DFT results

We ran r²SCAN on AlPd2Mg2 (Immm) and found that its volume of the unit cell is 173.3 Å³, its number of formula units Z is 2 and its volume per atom is 17.33 Å³.
We ran vdW-DF-cx on CdPbSn2Te4 (Cmmm) and found that its volume of the unit cell (Z = 2) is 500.0 Å³.
We ran PBEsol on GeSi2O6 (C222) and found that its unit cell volume (18 atoms) is 263.8 Å³ and its volume per atom is 14.66 Å³.
We ran r²SCAN on Ta12Al (R-3m) and found that its unit cell volume (hexagonal axes) is 710.2 Å³ and its number of formula units Z is 3.
We ran r²SCAN on Al4Pd2La3 (C2/m) and found that its cell volume V (18 atoms) is 425.3 Å³ and its volume per atom is 23.63 Å³.
When Pd3PtSiGe3 (Pm) is calculated with MACE-MPA-0 (machine-learned potential), the volume of the conventional unit cell is 129.0 Å³ and the number of formula units Z is 1.
We ran rev-vdW-DF2 on Mo2TiWSe8 (Imm2) and found that its unit cell volume (Z = 2) is 498.4 Å³.
When InScRb2O4 (P2/m) is calculated with r²SCAN, the volume of the unit cell is 120.9 Å³ and the number of formula units Z is 1.
We ran r2SCAN+rVV10 on CaSnCl6 (C2/m) and found that its volume of the conventional unit cell (Z = 2) is 430.2 Å³.
We ran PBE on Li4BrCl3 (Pm-3m) and found that its volume of the unit cell is 146.1 Å³ and its number of formula units Z is 1.
When Ba2Ca2As2O (I4/mmm) is calculated with r²SCAN, the cell volume V (Z = 2) is 377.4 Å³ and the volume per atom is 26.96 Å³.
When beryllium carbonate (Ama2) is calculated with r²SCAN, the unit cell volume (60 atoms) is 610.8 Å³.
When WSrBS5 (P-1) is calculated with r²SCAN, the unit cell volume (Z = 8) is 1446 Å³.
We ran PBEsol on LiNa2TeF (P4/mmm) and found that its unit cell volume (Z = 1) is 93.26 Å³.
When In2Tl2Sr (I4/mmm) is calculated with PBEsol, the unit cell volume is 300.6 Å³ and the number of formula units Z is 2.
When NiFe2Zr3 (I4/mmm) is calculated with r²SCAN (remark: doubtful), the volume of the unit cell is 393.8 Å³ and the number of atoms in the cell is 24.
We ran PET-OMAD-S+D3(BJ) (machine-learned potential) on ordered Ge0.2Si0.8C (R3m) and found that its volume of the unit cell (hexagonal axes, 30 atoms) is 313.9 Å³.
When zinc titanium nitride (P3m1) is calculated with r²SCAN, the unit cell volume is 42.32 Å³, the number of formula units Z is 1 and the volume per atom is 10.58 Å³.
When AlIn2Sc3N6 (C2/m) is calculated with PET-OMat-S (machine-learned potential), the volume of the conventional unit cell is 277.5 Å³ and the number of formula units Z is 2.
When PdCsI2Br6 (C2) is calculated with r2SCAN+rVV10, the cell volume V is 819.0 Å³, the number of atoms in the cell is 20 and the volume per atom is 40.95 Å³.
When B2 LiPd is calculated with r²SCAN, the unit cell volume (Z = 1) is 26.21 Å³.
We ran HSE06 on pyrochlore yttrium digermanate (Fd-3m) and found that its volume of the conventional unit cell (88 atoms) is 968.9 Å³.
When SnSr2S4 (P21/m) is calculated with r2SCAN+rVV10, the cell volume (Z = 2) is 372.7 Å³.
When Ni5SrSb2 (Immm) is calculated with r²SCAN, the unit cell volume (16 atoms) is 266.7 Å³.
When LiNi2Sb (Fm-3m) is calculated with HSE06, the unit-cell volume is 207.3 Å³ and the number of formula units Z is 4.
When Sc2CF2 (P-3m1) is calculated with r²SCAN, the cell volume (Z = 1) is 62.80 Å³.
We ran SevenNet-0 (machine-learned potential) on lithium niobate-type zinc metagermanate and found that its cell volume V (hexagonal axes) is 299.4 Å³ and its number of atoms in the cell is 30.
When SnAu2BaO2Se2 (C2) is calculated with r²SCAN, the unit cell volume is 420.3 Å³ and the number of atoms in the cell is 16.
We ran PBEsol on Ti3NbSi3Ge (Pm) and found that its cell volume V (Z = 1) is 118.7 Å³.
When Rb4Sn3Br12 (R-3) is calculated with r2SCAN+rVV10, the unit cell volume (hexagonal axes) is 2049 Å³, the number of atoms in the cell is 57 and the volume per atom is 35.94 Å³.
We ran MACE-MPA-0 (machine-learned potential) on NbSnCaKO6 (F-43m) and found that its unit cell volume is 535.4 Å³ and its number of formula units Z is 4.
We ran r²SCAN on Cr3SrSi (P21/m) and found that its cell volume V (40 atoms) is 772.8 Å³.